Computed values

| formula | symmetry | case | method | remark | energy of formation [eV per atom] |
|---|---|---|---|---|---|
| CsCuHfS3 | P21/m | - | r2SCAN | - | -1.5 |
| NiNpCl6 | P-31m | - | r²SCAN+U+rVV10 | - | -1.6 |
| S4 Sn1 W1 | P-6m2 | - | RPA@r²SCAN | - | -0.5 |
| HgB2C8N8 | P-3m1 | - | r²SCAN+rVV10 | - | 0.4 |
| Ba1 Cr2 Ga1 O8 | P-3 | - | r²SCAN+U | - | -2.1 |
| Hf1 O2 Ti1 Y6 | Pmma | superlattice with 2/2 periodicity | BEEF-vdW | doubtful: it includes the strain energy of another functional's geometry | -1.0 |
| Pa1 Rb2 Se6 U1 | Fm-3m | - | r²SCAN+rVV10 | - | -1.5 |
| Hf1 O8 Sn3 | P2/m | - | PBEsol | - | -2.2 |
| C12H34Gd2N2O26P4 | P-1 | - | r²SCAN+rVV10 | - | -1.2 |
| TiGeSi2O8 | Immm | - | r²SCAN+D3(BJ) | - | -2.7 |
| Ag2 Nd1 S3 Tl1 | Pnma | - | r2SCAN | - | -1.0 |
| Cd1 Ni4 Tb1 | F-43m | - | r2SCAN | - | -0.3 |